alpha-quartz silica [P3221, No. 154] by WC => cell volume V 108.3 Å³, number of atoms in the cell 9
CaIrFeGe2 [I-4m2, No. 119] by PET-OMat-S (machine-learned potential) => volume of the unit cell (10 atoms) 175.9 Å³
C7H5P [Pc, No. 7] by r2SCAN+D3(BJ) => unit cell volume 309.0 Å³, number of atoms in the cell 26
rock-salt CaSe [Fm-3m] by r2SCAN => unit-cell volume (Z = 4) 209.9 Å³
NaNi17CuIn36Sn5 [P1, No. 1] by r2SCAN => conventional cell volume 1171 Å³, number of atoms in the cell 60, volume per atom 19.51 Å³
Pb2Ge7Si3 [P3m1, No. 156] by PET-OMat-S (machine-learned potential) => conventional cell volume (12 atoms) 309.6 Å³
RbNaGa2H4 [P21/m, No. 11] by r2SCAN => unit cell volume (16 atoms) 301.1 Å³
Ga6AsSb5 [Cm, No. 8] by PBE => volume of the conventional unit cell 694.4 Å³, number of atoms in the cell 24
MnRh3Ti2Te3 [Imm2, No. 44] by r2SCAN => unit cell volume 351.5 Å³, number of atoms in the cell 18, volume per atom 19.53 Å³
KTcO3 [Pm-3m] by r2SCAN => unit cell volume (Z = 1) 58.30 Å³, volume per atom 11.66 Å³
ScB4N5 [I-4, No. 82] by PBEsol => unit-cell volume (Z = 2) 142.4 Å³
Heusler Co2TiSi by rVV10 => cell volume (Z = 4) 192.2 Å³, volume per atom 12.01 Å³
Ta3Ru3GeSi2 [P-62m, No. 189] by r2SCAN => unit cell volume (Z = 1) 133.7 Å³, volume per atom 14.86 Å³
CeRh [Pm-3m] by PBE => unit cell volume 42.46 Å³, number of formula units Z 1, volume per atom 21.23 Å³
Ca2TmSbO6 [P21/c, No. 14] by HSE06 => unit cell volume (Z = 2) 256.2 Å³
Nb12AlSnSb2 [Fm-3, No. 202] by r2SCAN => cell volume V 1169 Å³, number of formula units Z 4, volume per atom 18.26 Å³
CdInSbSe [R3m, No. 160] by r2SCAN => conventional cell volume (hexagonal axes) 386.3 Å³, number of atoms in the cell 12
CaZrGe2Si2 [Imm2, No. 44] by PBE => unit cell volume 244.2 Å³, number of atoms in the cell 12
Cd3Sn3Se5Te [P3m1, No. 156] by r2SCAN => volume of the conventional unit cell (12 atoms) 406.0 Å³
Zr4TiZn [P4/mmm, No. 123] by LDA => unit cell volume (Z = 1) 114.9 Å³
antiperovskite La3InN [Pm-3m] by r2SCAN => cell volume V (5 atoms) 135.9 Å³
Ca2RhCu3 [Cm, No. 8] by r2SCAN => unit cell volume (Z = 2) 218.3 Å³
InAlAsSb [Pmm2] by BEEF-vdW => unit cell volume 240.4 Å³, number of formula units Z 2
La4Cu6ZnCdSn8 [I-42m, No. 121] by WC => unit cell volume (40 atoms) 863.5 Å³